RbSnH in P2₁/m / r2SCAN+rVV10 / mean electron effective mass 0.18 m_e
Tl₂SeCl₄Br₂ in I4/mmm, biaxially strained by -1.5% in the (001) plane / DFT-r2SCAN / mean electron effective mass 0.50 m_e
KClF₆ in R-3 / DFT-r2SCAN / mean electron effective mass 6.20 m_e
Cd₄ZnS₄Se in R3m / LMBJ / mean electron effective mass 0.24 m_e
Ba₂BeH₆ in P-3m1 / DFT-r2SCAN / mean electron effective mass 0.47 m_e
manganostibite (Mn₇SbO₈(AsO₄)) / r2SCAN+U / mean electron effective mass 0.38 m_e
BiInTe in Pnma / r2SCAN, over all directions / mean electron effective mass 0.22 m_e
AgScSeTe in R3m / DFT-PBEsol (remark: doubtful: the gap is so narrow that the bands may be inverted) / mean electron effective mass 1.28 m_e